crystal  symmetry  functional  remark  magnetic moment per formula unit [μB]
Ti5Cu3Ga2  #156  r2SCAN  another spin order may be lower  0.70
GaCrP  P-62m  PBEsol  -  0.44
V3Pd12Ga  P-6m2  PBE  another spin order may be lower  1.3
Rh2Ge3Te3  R-3  r2SCAN  -  0.00
Ba2La6Ni8Sn15Sb  #25  r2SCAN  -  0.00
Co5Al  P-62m  r2SCAN  -  8.43
Ta2TcB2  #65  r2SCAN  -  0.00
orthorhombic In2Mo3O12  -  r2SCAN  -  0.00
IrCo3  #44  TM  -  5.39
TiO2  #162  r2SCAN  -  0.00
Rb2CaH4  #139  r2SCAN  -  0.00
B4PS3  #10  HSE06  -  0.00
Sr2CaH6  #164  HSE06+D3  -  0.00
Co3Cu  P4/mmm  PBEsol  another spin order may be lower  4.66
VMo5ZrN7  #160  r2SCAN  doubtful; another spin order may be lower  0.87
InAlO3  #15  r2SCAN  -  0.00